DFT results

Y2MgIr4Ga3 (P-4m2) was studied in r²SCAN, where its energy above hull (E_hull) equals 38 meV/atom, its cohesive energy (E_coh) equals 5.44 eV/atom, its electronic density of states at the Fermi level N(E_F) equals 0.42 per eV per atom, its bare electronic specific heat coefficient γ equals 10.0 mJ/(mol K²), its ρ equals 10.78 g/cm^3 and its formation enthalpy with spin-orbit coupling equals -0.727 eV/atom. Within r²SCAN, Ni9Sn2Te (P4/mmm) is found to have an energy above hull (E_hull) of 81 meV/atom, a cohesive energy (E_coh) of 4.28 eV/atom, an electronic density of states at the Fermi level N(E_F) of 0.62 per eV per atom, a bare electronic specific heat coefficient γ of 17.6 mJ/(mol K²), a ρ of 9.80 g/cm^3 and a formation enthalpy with spin-orbit coupling of -0.051 eV/atom. Within r²SCAN, Fe₂UGe₂ (I4/mmm) is found to have an energy above hull (E_hull) of 0.0 meV/atom, a cohesive energy (E_coh) of 4.78 eV/atom, an electronic density of states at the Fermi level N(E_F) of 0.59 per eV per atom, a bare electronic specific heat coefficient γ of 6.95 mJ/(mol K²), a ρ of 9.68 g/cm^3 and a formation enthalpy with spin-orbit coupling of -0.274 eV/atom. As measured, it has a Sommerfeld coefficient of 24.4 mJ/(mol K²) (ThCr2Si2 type). Rh₄Sr₃Si₄ (Immm) was studied in r²SCAN, where its energy above hull (E_hull) equals 85 meV/atom, its cohesive energy (E_coh) equals 4.99 eV/atom, its electronic density of states at the Fermi level N(E_F) equals 0.33 per eV per atom, its bare electronic specific heat coefficient γ equals 8.5 mJ/(mol K²) and its ρ equals 5.97 g/cm^3. Within r²SCAN, Cu₆GeWS₈ (P6₃mc) is found to have a vibrational entropy S_vib at T = 50 K of 51 J/(mol K), a vibrational entropy S_vib at T = 100 K of 157 J/(mol K), a vibrational entropy S_vib at T = 200 K of 342 J/(mol K), a vibrational entropy S_vib at T = 298 K of 478 J/(mol K), a vibrational entropy S_vib at T = 600 K of 742 J/(mol K) and a vibrational entropy S_vib at T = 1000 K of 942 J/(mol K). Within PBEsol+DMFT, Pt₅Co (Cmmm) is found to have a coefficient of the T-linear term in the electronic heat capacity of 85.74 mJ/(mol K²). Within r²SCAN, In₃Y₆O (Cmc2₁) is found to have an energy above hull (E_hull) of 104 meV/atom, a cohesive energy (E_coh) of 4.46 eV/atom, an electronic density of states at the Fermi level N(E_F) of 0.51 per eV per atom, a bare electronic specific heat coefficient γ of 12.1 mJ/(mol K²) and a ρ of 5.43 g/cm^3. ZnHgSeS (R3m) was studied in r²SCAN+rVV10, where its vibrational entropy S_vib at T = 50 K equals 35.6 J/(mol K), its vibrational entropy S_vib at T = 100 K equals 71.6 J/(mol K), its vibrational entropy S_vib at T = 200 K equals 126.0 J/(mol K), its vibrational entropy S_vib at T = 298 K equals 162.4 J/(mol K), its vibrational entropy S_vib at T = 600 K equals 230.0 J/(mol K) and its vibrational entropy S_vib at T = 1000 K equals 280.4 J/(mol K). Within PBEsol+DMFT, a thin (001)-oriented layer of TaZrSi (around 7 Å in thickness, indices relative to the ordered structure's axes, outermost Zr exchanged for Nb) is found to have a coefficient of the T-linear term in the electronic heat capacity of 4.695 mJ/(mol K²). RuFeRbAs₂ (I-4m2) was studied in r²SCAN, where its energy above hull (E_hull) equals 41 meV/atom, its cohesive energy (E_coh) equals 3.89 eV/atom, its electronic density of states at the Fermi level N(E_F) equals 0.40 per eV per atom, its bare electronic specific heat coefficient γ equals 4.75 mJ/(mol K²) and its ρ equals 5.91 g/cm^3. Within r²SCAN, AlNi₅As (P4/mmm) is found to have an energy above hull (E_hull) of 0.0 meV/atom, a cohesive energy (E_coh) of 4.62 eV/atom, an electronic density of states at the Fermi level N(E_F) of 0.15 per eV per atom, a bare electronic specific heat coefficient γ of 2.45 mJ/(mol K²) and a ρ of 7.92 g/cm^3. Within PBEsol+DMFT, the (110) surface of Ta3V (Fm-3m) (4.5 Å film) is found to have a coefficient of the T-linear term in the electronic heat capacity of 16.200 mJ/(mol K²).